Q: What does r²SCAN give for CaY3Pt2 in #26?
A: The L* is 77, the a* coordinate in CIELAB color space is 1, the b* (CIELAB color) is 16 and the C* (CIELAB color) is 16.

Task: estimate the PBEsol result for Al8P5As3 in #38 (remark: without LO-TO splitting).
Answer: highest optical phonon frequency at Γ 447 cm^-1

Task: estimate the r2SCAN+D3 result for amorphous SbTeSe (atomic ratio Sb:Te:Se = 19:40.5:40.5) (remark: a learned potential made the glass).
Answer: ΔEf -0.014 eV per atom

Task: estimate the r2SCAN+U+rVV10 result for Li2CuPuCl8 in #2.
Answer: normalized first moment of the occupied Cl 3p projected density of states about the VBM -1.74 eV

Q: What does r²SCAN give for the (101) surface of SrMnNiP2 in #119 (half a layer of Sr termination above Mn and, on the other side, half a layer of Sr termination above Ni)?
A: The average surface energy is 1.09 J/m^2 and the tensile surface stress averaged over both faces and all in-plane directions is 0.3 N/m.

Task: estimate the r²SCAN result for VWAl in #63.
Answer: average QTAIM charge of V 0.68 e, average QTAIM charge of W -1.26 e and average QTAIM charge of Al 0.58 e

Q: What does r²SCAN give for La2Rh3Al9 in Cmcm?
A: The Fermi velocity vF is 3.52 10⁵ m/s.

Q: What does r²SCAN give for PbZn2F6 in #162?
A: The electric field gradient Vzz at F is -6.20 ×10²¹ V/m² and the asymmetry parameter η of the F EFG tensor is 0.04.

Q: What does r²SCAN give for Ca3Pd2Zn2As4 in #164?
A: The ωp is 3.58 eV, the RMS Fermi velocity is 5.17 ×10⁵ m/s, the resistivity–mean free path product (ρλ) is 27.5 ×10⁻¹⁶ Ω m², the lowest plasma frequency ωp is 0.64 eV, the maximum Drude plasma frequency is 4.36 eV and the ρλ product along the best axis is 18.6 ×10⁻¹⁶ Ω m².

Q: What does r²SCAN give for Pd2IrTe4 in #12?
A: The ωp is 3.70 eV, the RMS Fermi velocity is 5.02 ×10⁵ m/s, the resistivity–mean free path product (ρλ) is 19.2 ×10⁻¹⁶ Ω m², the lowest plasma frequency ωp is 3.24 eV, the maximum Drude plasma frequency is 4.00 eV and the ρλ product along the best axis is 16.1 ×10⁻¹⁶ Ω m².

Q: What does PBEsol give for RbHgTlCl6 in P312 (on the lattice of CsHgTlCl6)?
A: The bulk elastic modulus is 11 GPa.

Task: estimate the r²SCAN result for NbWCo in #70.
Answer: average interband contribution to Im(ε) in the 800–2500 nm range 57